1. MgCd3Se2Te2 in Amm2, no. 38: DFT-PBEsol conventional cell volume 490.9 Å³, number of formula units Z 2
2. CrRuF6 in R-3: r²SCAN+U conventional cell volume (hexagonal axes, Z = 3) 286.3 Å³
3. AlSiSb in P-3m1, no. 164: MACE-MPA-0 (machine-learned potential) conventional cell volume 159.9 Å³, number of formula units Z 2
4. LaSc(BH4)6 in Fm-3: r²SCANh conventional cell volume 1340 Å³, number of atoms in the cell 128
5. cubic perovskite strontium metasilicate: rigid-ion Morse (force field) conventional cell volume 52.28 Å³, number of formula units Z 1
6. TiMoN in P4/nmm: DFT-HSE06 conventional cell volume (Z = 2) 69.66 Å³
7. RhSi in P21/c: DFT-r2SCAN conventional cell volume (8 atoms) 105.6 Å³
8. Ba2LaNbO6 in Fm-3m, no. 225: MACE-MPA-0 (machine-learned potential) conventional cell volume (Z = 4) 675.8 Å³, volume per atom 16.90 Å³